Calculated properties

PtCoNd₂O₆ (P2₁/c) was studied in r2SCAN+U, where its splitting between the top valence band and the next same-spin band equals 0.00 eV.
Cs2CuI8 (P-1) was studied in r2SCAN+rVV10, where its splitting between the top valence band and the next same-spin band equals 0.17 eV.
FePaH₆ (R-3m) was studied in r2SCAN, where its splitting between the top valence band and the next same-spin band equals 1.34 eV.
VRb₂Cl₅F (I4mm) was studied in r2SCAN+U+rVV10, where its splitting between the top valence band and the next same-spin band equals 0.14 eV.
Sn₂CrCsBr₈ (P-1) was studied in r2SCAN+U+rVV10, where its splitting between the top valence band and the next same-spin band equals 0.06 eV.
Within r2SCAN, Ag₂Cs₃F₉ (P-3m1) is found to have a splitting between the top valence band and the next same-spin band of 0.00 eV.
Gd₆TeO₁₂ (R-3) was studied in r2SCAN, where its splitting between the top valence band and the next same-spin band equals 0.01 eV.
MnI₂·2H₂O (C2/m) was studied in r2SCAN+U+rVV10, where its splitting between the top valence band and the next same-spin band equals 0.53 eV.